HfMoSi (Pnma, no. 62) / AM05 / unit cell volume (12 atoms): 193.9 Å³
TaNi (P4/nmm, no. 129) / HSE06 / volume of the unit cell: 56.98 Å³ / number of formula units Z: 2 / volume per atom: 14.24 Å³